First-principles data

r²SCAN predicts that Ta5Mo4 (space group P-3m1) has a distance to the convex hull of 1 meV/atom, an E_coh of 7.11 eV/atom, a density of states at the Fermi energy of 0.78 per eV per atom, a band value of the electronic specific heat coefficient of 16.65 mJ/(mol K²), a crystal density of 14.16 g/cm³ and an energy of formation including the spin-orbit interaction of -0.191 eV/atom.
r²SCAN gives Ba2MgIn3Ge4 (space group P-4m2) a distance to the convex hull of 54 meV/atom, an E_coh of 3.28 eV/atom, a density of states at the Fermi energy of 0.26 per eV per atom, a band value of the electronic specific heat coefficient of 6.0 mJ/(mol K²) and a crystal density of 5.84 g/cm³.
PBEsol+DMFT predicts that CaMo₂O₅ (space group P2₁/m, monoclinic) (+1.5% biaxial strain parallel to (100)) has an electronic specific-heat coefficient γ of 12.528 mJ/(mol K²).
PBEsol+DMFT gives Mg2Sc2Ti (space group I4/mmm) (+2.25% shear strain between [001] and [110]) an electronic specific-heat coefficient γ of 11.080 mJ/(mol K²).